Calculated properties

Q: What does PBEsol give for Cu2HgS2Te2Zr (space group C2, monoclinic)?
A: The unit cell volume is 393.8 Å³ and the number of atoms in the cell is 16.